DFT results

When cubic RuCrVGe (space group F-43m, cubic) is calculated with r2SCAN meta-GGA, the saturation magnetization is 0.22 T and the degree of spin polarisation at the Fermi energy is -98 %.
When Hf2ON2 (space group P1) is calculated with r2SCAN meta-GGA, the ΔHf is -2.47 eV per atom.
We ran r2SCAN meta-GGA on orthorhombic RhYB4 (space group Pbam, orthorhombic) and found that its C11 is 480 GPa, its C12 is 106 GPa, its C13 is 104 GPa, its C22 is 476 GPa, its C23 is 108 GPa and its C33 is 399 GPa.
When trigonal CdBi4Se7 (space group P-3m1, trigonal) is calculated with the study of doping limits (r2SCAN+rVV10, against HSE06's band edges), the n-type doping limit below the CBM is -0.09 eV.
We ran r2SCAN meta-GGA on tetragonal RhFeTi2 (space group P4/mmm, tetragonal) and found that its dNN(Ti–Fe) is 2.64 Å and its dNN(Ti–Rh) is 2.64 Å.
We ran HSE06 hybrid DFT on monoclinic CdZn2MgTe2Se2 (space group Pm, monoclinic) and found that its highest phonon frequency at q = 0 for the cell used in the calculation is 263.5 cm⁻¹.
We ran r2SCAN+rVV10 on Sn-Zn-Ga-O glass (cation ratio Sn:Zn:Ga = 38:36:26) (remark: a learned potential made the glass) and found that its average Born effective charge of Ga is 2.98 e, its average Born effective charge of O is -2.05 e, its average Born effective charge of Sn is 4.00 e and its average Born effective charge of Zn is 2.21 e.
We ran BEEF-vdW on cubic NSe2 (space group Im-3, cubic) and found that its mean atomic volume is 27.7 Å³/atom.